According to r²SCAN+rVV10, ZnBaOTe (space group P6₃mc) has an electron density of states mass of 0.25 m_e, an effective density of conduction states at 300 K of 3.1e+18 per cm³, a distance to the next conduction band of 0.04 eV, a hole mass of 0.77 m_e, a hole density of states mass of 1.6 m_e and an effective density of valence states at 300 K of 5e+19 per cm³. According to DFT-r2SCAN, Sr₂HCl₂F (space group P4̄m2) has an electron density of states mass of 0.55 m_e, an effective density of conduction states at 300 K of 1e+19 per cm³, a distance to the next conduction band of 1.03 eV, a hole mass of 4.1 m_e, a hole density of states mass of 9.7 m_e and an effective density of valence states at 300 K of 7.6e+20 per cm³. According to DFT-r2SCAN, Mn₂WP₁₂ (space group C2/c) has an electron density of states mass of 2.1 m_e, an effective density of conduction states at 300 K of 7.6e+19 per cm³, a distance to the next conduction band of 0.63 eV, a hole mass of 1.1 m_e, a hole density of states mass of 1.0 m_e and an effective density of valence states at 300 K of 2.7e+19 per cm³. At the DFT-r2SCAN level, Zr₂ON₂ (space group C2) shows an electron density of states mass of 4.0 m_e, an effective density of conduction states at 300 K of 2e+20 per cm³, a distance to the next conduction band of 0.05 eV, a hole mass of 2.8 m_e, a hole density of states mass of 7.0 m_e and an effective density of valence states at 300 K of 4.6e+20 per cm³. According to DFT-r2SCAN, PaCaNa₂F₈ (space group I4̄m2) has an electron density of states mass of 15 m_e, an effective density of conduction states at 300 K of 1.5e+21 per cm³, a distance to the next conduction band of its spin of 0.00 eV, a distance to the conduction bottom of the other spin of 0.63 eV, a hole density of states mass of 22 m_e and an effective density of valence states at 300 K of 2.6e+21 per cm³. At the DFT-r2SCAN level, TlTcS₂O₈ (space group R3̄) shows an electron density of states mass of 5.3 m_e, an effective density of conduction states at 300 K of 3.1e+20 per cm³, a distance to the next conduction band of its spin of 0.25 eV, a distance to the conduction bottom of the other spin of 1.27 eV, a hole mass of 9.5 m_e and a hole density of states mass of 6.8 m_e. According to DFT-r2SCAN, Er3Au3Sb4 (space group I-43d) has an electron density of states mass of 0.47 m_e, an effective density of conduction states at 300 K of 8.2e+18 per cm³, a distance to the next conduction band of 0.00 eV, a hole mass of 0.93 m_e, a hole density of states mass of 4.4 m_e and an effective density of valence states at 300 K of 2.3e+20 per cm³. At the DFT-r2SCAN level, AmFr₃F₈ (space group I4/mmm) shows an electron density of states mass of 16 m_e, an effective density of conduction states at 300 K of 1.6e+21 per cm³, a distance to the next conduction band of its spin of 0.00 eV, a distance to the conduction bottom of the other spin of 1.42 eV, a hole mass of 12 m_e and a hole density of states mass of 8.3 m_e. At the DFT-r2SCAN level, LiCuZrSeS2 (space group Cmcm) shows an electron density of states mass of 2.5 m_e, an effective density of conduction states at 300 K of 1e+20 per cm³, a distance to the next conduction band of 0.00 eV, a hole mass of 0.48 m_e, a hole density of states mass of 0.91 m_e and an effective density of valence states at 300 K of 2.2e+19 per cm³. At the DFT-r2SCAN level, PuScBa₂O₆ (space group P1̄) shows an electron density of states mass of 30 m_e, an effective density of conduction states at 300 K of 4.1e+21 per cm³, a distance to the next conduction band of its spin of 0.40 eV, a hole mass of 3.8 m_e, a hole density of states mass of 5.1 m_e and an effective density of valence states at 300 K of 2.9e+20 per cm³. According to DFT-r2SCAN, Al₄InCuSe₈ (space group C2) has an electron density of states mass of 0.24 m_e, an effective density of conduction states at 300 K of 3e+18 per cm³, a distance to the next conduction band of 1.11 eV, a hole mass of 4.9 m_e, a hole density of states mass of 10 m_e and an effective density of valence states at 300 K of 8e+20 per cm³. According to r²SCAN+rVV10, KMgPuBr6 (space group P-31c) has an electron density of states mass of 12 m_e, an effective density of conduction states at 300 K of 1e+21 per cm³, a distance to the next conduction band of its spin of 0.00 eV, a distance to the conduction bottom of the other spin of 1.69 eV, a hole density of states mass of 22 m_e and an effective density of valence states at 300 K of 2.7e+21 per cm³. At the DFT-r2SCAN level, BaGaO₄B (space group Pccn) shows an electron density of states mass of 0.52 m_e, an effective density of conduction states at 300 K of 9.4e+18 per cm³, a distance to the next conduction band of 0.41 eV, a hole mass of 10 m_e, a hole density of states mass of 8.5 m_e and an effective density of valence states at 300 K of 6.2e+20 per cm³. According to DFT-r2SCAN, LiAlP4O12 (space group Pbcn) has an electron density of states mass of 0.56 m_e, an effective density of conduction states at 300 K of 1.1e+19 per cm³, a distance to the next conduction band of 0.81 eV, a hole mass of 8.0 m_e, a hole density of states mass of 7.4 m_e and an effective density of valence states at 300 K of 5.1e+20 per cm³. At the DFT-r2SCAN level, U₃CeTl₂O₁₂ (space group R3̄m) shows an electron density of states mass of 32 m_e, an effective density of conduction states at 300 K of 4.5e+21 per cm³, a distance to the next conduction band of 0.15 eV, a hole mass of 3.4 m_e, a hole density of states mass of 8.2 m_e and an effective density of valence states at 300 K of 5.9e+20 per cm³. According to r²SCAN+rVV10, CuCeBr₆ (space group C2/m) has an electron density of states mass of 8.2 m_e, an effective density of conduction states at 300 K of 5.9e+20 per cm³, a distance to the next conduction band of its spin of 0.28 eV, a hole mass of 5.7 m_e, a hole density of states mass of 9.6 m_e and an effective density of valence states at 300 K of 7.4e+20 per cm³. According to DFT-r2SCAN, MoPrO₄Cl (space group P2₁/c) has an electron density of states mass of 4.8 m_e, an effective density of conduction states at 300 K of 2.6e+20 per cm³, a distance to the next conduction band of 0.00 eV, a hole mass of 1.9 m_e, a hole density of states mass of 2.4 m_e and an effective density of valence states at 300 K of 9.1e+19 per cm³. According to r²SCAN+rVV10, ScLiCs₂I₆ (space group P3̄m1) has an electron density of states mass of 2.4 m_e, an effective density of conduction states at 300 K of 9.2e+19 per cm³, a distance to the next conduction band of 0.07 eV, a hole mass of 1.0 m_e, a hole density of states mass of 0.99 m_e and an effective density of valence states at 300 K of 2.5e+19 per cm³. According to r²SCAN+U+rVV10, W₂Cs₃NCl₁₀ (space group I4/mmm) has an electron density of states mass of 2.4 m_e, an effective density of conduction states at 300 K of 9.1e+19 per cm³, a distance to the next conduction band of its spin of 0.07 eV, a hole density of states mass of 16 m_e, an effective density of valence states at 300 K of 1.7e+21 per cm³ and a distance to the next valence band of its spin of 0.00 eV. At the DFT-r2SCAN level, NaRa2NpO6 (space group Fm-3m) shows an electron density of states mass of 39 m_e, an effective density of conduction states at 300 K of 6e+21 per cm³, a distance to the next conduction band of 1.03 eV, a hole mass of 4.9 m_e, a hole density of states mass of 20 m_e and an effective density of valence states at 300 K of 2.2e+21 per cm³. According to r²SCAN+rVV10, C₁₃H₉NO₅ (space group P1̄) has an electron density of states mass of 7.5 m_e, an effective density of conduction states at 300 K of 5.2e+20 per cm³, a distance to the next conduction band of 0.01 eV, a hole mass of 17 m_e, a hole density of states mass of 11 m_e and an effective density of valence states at 300 K of 9e+20 per cm³. At the r²SCAN+rVV10 level, C₅H₉N₃O (space group P2₁/c) shows an electron density of states mass of 9.3 m_e, an effective density of conduction states at 300 K of 7.1e+20 per cm³, a distance to the next conduction band of 0.00 eV, a hole mass of 17 m_e, a hole density of states mass of 13 m_e and an effective density of valence states at 300 K of 1.1e+21 per cm³. According to DFT-r2SCAN, ZnCdBa₂O₂Se₂ (space group P3m1) has an electron density of states mass of 0.25 m_e, an effective density of conduction states at 300 K of 3.2e+18 per cm³, a distance to the next conduction band of 0.39 eV, a hole mass of 1.1 m_e, a hole density of states mass of 2.2 m_e and an effective density of valence states at 300 K of 8.2e+19 per cm³. According to DFT-r2SCAN, AmLi₇O₆ (space group R3) has an electron density of states mass of 1.6 m_e, an effective density of conduction states at 300 K of 5e+19 per cm³, a distance to the next conduction band of its spin of 0.52 eV, a distance to the conduction bottom of the other spin of 1.89 eV, a hole mass of 12 m_e and a hole density of states mass of 15 m_e.